Computed values

r2SCAN meta-GGA predicts that samarium magnesium iridium oxide (Sm₂MgIrO₆) (P2₁/c, No. 14) has an isochoric heat capacity C_V at T = 50 K of 33 J/(mol K), an isochoric heat capacity C_V at T = 100 K of 81 J/(mol K), an isochoric heat capacity C_V at T = 200 K of 157 J/(mol K), an isochoric heat capacity C_V at T = 298 K of 196 J/(mol K), an isochoric heat capacity C_V at T = 600 K of 233 J/(mol K) and an isochoric heat capacity C_V at T = 1000 K of 243 J/(mol K).

r²SCAN+U, quasi-harmonic to first order, at constant pressure, with the electrons' part, if any gives lithium vanadium oxide (Li₂VO₃) (C2/m, No. 12) a r2SCAN+U isobaric heat capacity at 300 K of 114.0 J/(mol K).

r²SCAN+U gives MnV3O8 (Cm) an isochoric heat capacity C_V at T = 50 K of 23 J/(mol K), an isochoric heat capacity C_V at T = 100 K of 80 J/(mol K), an isochoric heat capacity C_V at T = 200 K of 174 J/(mol K), an isochoric heat capacity C_V at T = 298 K of 223 J/(mol K), an isochoric heat capacity C_V at T = 600 K of 275 J/(mol K) and an isochoric heat capacity C_V at T = 1000 K of 290 J/(mol K).

r2SCAN meta-GGA gives Ta3AuC2 (P63/mmc) a formation energy relative to the convex hull of 54 meV per atom, a cohesive energy E_c of 7.62 eV per atom, a DOS at E_F of 0.30 per eV per atom, a band value of the electronic specific heat coefficient of 4.20 mJ/(mol K²), a volumetric mass density of 15.52 g cm⁻³ and a formation enthalpy with spin-orbit coupling of -0.546 eV per atom.

r2SCAN meta-GGA gives ordered Mg₁.₅Zn₃.₅Ag (R3̄m, No. 166) a formation energy relative to the convex hull of 18 meV per atom, a cohesive energy E_c of 1.89 eV per atom, a DOS at E_F of 0.20 per eV per atom, a band value of the electronic specific heat coefficient of 2.88 mJ/(mol K²) and a volumetric mass density of 6.28 g cm⁻³.

PBEsol+DMFT predicts that TiS (P-6m2) has a γ_el of 0.850 mJ/(mol K²).

r2SCAN meta-GGA gives Hf2PdZn6 (P-3m1) a formation energy relative to the convex hull of 84 meV per atom, a cohesive energy E_c of 3.11 eV per atom, a DOS at E_F of 0.53 per eV per atom, a band value of the electronic specific heat coefficient of 11.16 mJ/(mol K²), a volumetric mass density of 10.03 g cm⁻³ and a formation enthalpy with spin-orbit coupling of -0.257 eV per atom.

r2SCAN meta-GGA gives yttrium scandium silver silicide (YSc₂Ag₄Si₄) (Immm, No. 71) a formation energy relative to the convex hull of 33 meV per atom, a cohesive energy E_c of 4.32 eV per atom, a DOS at E_F of 0.23 per eV per atom, a band value of the electronic specific heat coefficient of 5.9 mJ/(mol K²) and a volumetric mass density of 6.06 g cm⁻³.

PBEsol+DMFT gives cobalt nickel indium antimonide (CoNi₂InSb) (P3m1, No. 156) a γ_el of 14.150 mJ/(mol K²).

r²SCAN+U predicts that magnesium vanadium oxide (Mg₃VO₄) (P2/c, No. 13) has an isochoric heat capacity C_V at T = 50 K of 4.8 J/(mol K), an isochoric heat capacity C_V at T = 100 K of 36.0 J/(mol K), an isochoric heat capacity C_V at T = 200 K of 110.4 J/(mol K), an isochoric heat capacity C_V at T = 298 K of 148.8 J/(mol K), an isochoric heat capacity C_V at T = 600 K of 184.8 J/(mol K) and an isochoric heat capacity C_V at T = 1000 K of 194.4 J/(mol K).

ab initio molecular dynamics (r²SCAN+rVV10, at a learned potential's melting point) predicts that In4Sb3 (R3m) (temperature: melting, phases: both) has a melting enthalpy ΔH_m from first-principles molecular dynamics of 97.3 kJ/mol, a volume expansion on melting ΔV/V_s of -7.8 %, a DFT-MD liquid density ρ_L at the computed T_m of 6.43 g cm⁻³, an average atomic diffusion coefficient in the melt at the calculated melting point (AIMD) of 1.3 10⁻⁵ cm²/s, a N(E_F) of the liquid at the calculated T_m (AIMD) of 0.45 per eV and atom and a V_solid at the calculated melting point T_m (ab initio MD) of 32.97 Å3/atom.

r2SCAN meta-GGA predicts that YPdZn intermetallic (C2/m, No. 12) has a formation energy relative to the convex hull of 46 meV per atom, a cohesive energy E_c of 3.96 eV per atom, a DOS at E_F of 0.59 per eV per atom, a band value of the electronic specific heat coefficient of 4.17 mJ/(mol K²) and a volumetric mass density of 7.40 g cm⁻³.